Simulation summary

When La2MnVO6 in P21/c is calculated with hybrid DFT (HSE06), the volume of the conventional unit cell (Z = 2) is 248.6 Å³.
We ran DFT (r2SCAN) on rock-salt PbSe in Fm-3m and found that its volume of the conventional unit cell (8 atoms) is 234.9 Å³.